DFT results

compound, symmetry, case, measured, theory, remark, result
Tl₄Tb₃TmS₈, "R3̄m, no. 166", -, -, r2SCAN+rVV10, -, ΔEf -1.74 eV per atom
NaCaIrH₆, "P4/nmm, no. 129", -, -, HSEsol, -, calculated band-gap energy 4.63 eV
VFeCo₂, "R3̄m, no. 166", -, -, r²SCAN, -, saturation magnetization 0.81 T; DOS spin polarization at EF -69 %
Ba2ReO5, Pnma, "(101) surface, ending in 2 O over Ba, from the bulk band edges", -, r²SCAN, -, surface ionization energy 2.28 eV
superfluorous phase B (Mg₁₀Si₃O₁₄F₄), -, -, -, HSE06, -, optical permittivity ε_opt 2.63; index of refraction 1.62; birefringence magnitude 0.009; normal-incidence reflectivity from ε∞ 0.056; high-frequency polarizability α∞ 25.5 Å³ per formula unit
C₂₆H₃₄N₂O₄S₄, "P1̄, no. 2", -, -, r2SCAN+rVV10, -, electron effective mass me* (16° off the b-axis) 0.93 m_e; effective electron mass at 17° to the a* axis 2.8 m_e
samarium oxyfluoride (SmOF), "P4/nmm, no. 129", -, -, r²SCAN, -, maximum site-projected spin moment 4.840 Bohr magnetons
NbNiPt₅, "P4/mmm, no. 123", -, -, r²SCAN, -, G 96.0 GPa; elastic modulus 253 GPa; Poisson's ratio (μ) 0.32; density ρ 17.2 g/cm3; B 231 GPa; elastic anisotropy index Aᵁ 0.67
(331) Ti₂VW surface, "Fm3̄m, no. 225", -, -, r2SCAN+rVV10, -, surface energy per unit area 2.66 J/m2
Rb₄TlCu₃F₁₂, "Im3̄m, no. 229", -, -, r2SCAN+U, -, spin splitting between the valence band edges 0.57 eV; onset of opposite-spin states above the bottom of the conduction band 1.22 eV
Cs₄TlPb₃F₁₂, "Im3̄m, no. 229", -, -, r²SCAN, -, electron occupation of the 6s subshell per lead atom 1.8; centroid of the occupied Pb 6s PDOS (EF = 0) -5.97 eV; electron occupation of the 6p subshell per lead atom 0.7; centroid of the occupied Pb 6p PDOS (EF = 0) -5.06 eV; electron occupation of the 2p subshell per fluorine atom 5.7; centroid of the occupied F 2p PDOS (EF = 0) -4.15 eV
(001) Sr₂Cr₃O₈ surface, "P1̄, no. 2", "terminated by Sr over 4 O, from the bulk band edges", -, HSE06, -, surface electron affinity χ 0.80 eV
Sr₂CdIrO₆, "P2₁/c, no. 14", -, -, r²SCAN, -, NN Ir–O separation 1.93 angstrom; NN Cd–O separation 2.25 angstrom; NN Sr–O separation 2.49 angstrom
SrAu₂, "I4₁/amd, no. 141", -, -, r²SCAN, -, resistivity–mean free path product along the worst axis 31.7 ×10⁻¹⁶ Ω m²
BiIrO₄, "P2₁/c, no. 14", -, -, r²SCAN, -, ΔEf -1.01 eV per atom
anti-CdCl2-type cesium monoxide, -, -, "formation enthalpy = -346 kJ/mol, or -1.195 eV/atom (hexagonal, 298 K)", LDA, doubtful: it includes the strain energy of another functional's geometry, ΔEf -1.27 eV per atom
La₂MgZnTe₅, "Cmc2₁, no. 36", -, -, r2SCAN+rVV10, -, E above hull 21 meV atom⁻¹; cohesive energy 4.09 eV per atom; density ρ 6.21 g/cm3; formation enthalpy with spin-orbit coupling -1.366 eV per atom
orthorhombic TiNiSi, Pnma, -, -, r2SCAN + spin-orbit coupling, "The undoped crystal's own electrons and holes change the coefficient by 10 μV/K or more up to 10²¹ per cm³ at 300 K, up to 10²¹ at 600 K and up to 10²¹ at 900 K, and the second set's often at heavier doping and lower temperature too. Those values, of which some even have their sign reversed, hang on the overlap, and on giving electrons and holes the same relaxation time. HSE06 gives these bands no gap", intrinsic conductivity normalised by the relaxation time τ at 300 K 21 ×10¹⁸ per Ω m s; intrinsic conductivity normalised by the relaxation time τ at 600 K 27 ×10¹⁸ per Ω m s; intrinsic conductivity normalised by the relaxation time τ at 900 K 34 ×10¹⁸ per Ω m s
K₃Ag₂HP₄O₁₄, "P1̄, no. 2", -, -, r²SCAN, -, calculated band-gap energy 0.97 eV
ErCo2In, Pmma, -, -, r²SCAN, 4f moments left out; the magnetic order is undecided, net magnetization 0.00 μB per atom
MgZrIrCo, "F4̄3m, no. 216", -, -, PBEsol+DMFT, -, maximum long-time d-shell magnetic moment in the paramagnetic phase 0.231 Bohr magnetons; largest instantaneous d-shell magnetic moment 1.430 Bohr magnetons; m*/m_band 1.446
VWIr6, P4/mmm, -, -, r²SCAN, -, average atomic basin volume of vanadium from Bader analysis 8.6 Å³; average atomic basin volume of tungsten from Bader analysis 11.8 Å³; average atomic basin volume of iridium from Bader analysis 15.5 Å³
PbZr₀.₂₅Sn₀.₇₅O₃/LaInO₃ (substrate: LaInO₃(001)), -, -, -, a dielectric-dependent hybrid + spin-orbit coupling, -, Ev(PbZr₀.₂₅Sn₀.₇₅O₃) - Ev(LaInO₃) 0.454 eV; calculated band gap of PbZr₀.₂₅Sn₀.₇₅O₃ 3.410 eV; calculated band gap of LaInO₃ 4.780 eV
Ba₄AsSe₂I, "P2/m, no. 10", -, -, r2SCAN+rVV10, -, energy offset between the first and second valence bands 0.18 eV
La₈CoNiRh₂, "Cmmm, no. 65", -, -, r²SCAN, -, average atomic basin volume of lanthanum from Bader analysis 32.2 Å³; average atomic basin volume of cobalt from Bader analysis 29.5 Å³; average atomic basin volume of nickel from Bader analysis 31.2 Å³; average atomic basin volume of rhodium from Bader analysis 35.4 Å³
AgBr₃, "R3̄m, no. 166", -, -, GW (G₀W₀@HSE06), -, calculated lowest direct band-gap energy E_dir 2.033 eV
Pb₃C, "Cmme, no. 67", -, -, OFR2, doubtful: it includes the strain energy of another functional's geometry, ΔEf 0.82 eV per atom
Ca2GaVO6, P21/c, -, -, r²SCAN, -, optical permittivity ε_opt 5.79; ionic contribution to the dielectric constant 56.1; index of refraction 2.41; birefringence magnitude 0.026; normal-incidence reflectivity from ε∞ 0.171; high-frequency polarizability α∞ 15.7 Å³ per formula unit
KLiRuBr₆, "P312, no. 149", -, -, r2SCAN+rVV10, -, Vzz(Br) 38.4 ×10²¹ V/m²; ηQ(Br) 0.29; magnitude of CQ(Br) 287 MHz; highest NQR transition frequency for Br 145 MHz
Y₃BiO₃, "C2/m, no. 12", -, -, r²SCAN, -, static dielectric constant 26.1
Ca₂La₂Ru, "P4/mmm, no. 123", -, -, optB88-vdW, -, average DOS within approximately ±0.4 eV of the Fermi level 0.939 states/eV per atom
Cs₃K₂YF₉, "P3̄m1, no. 164", -, -, HSE06, -, calculated single-spin-channel band gap 8.61 eV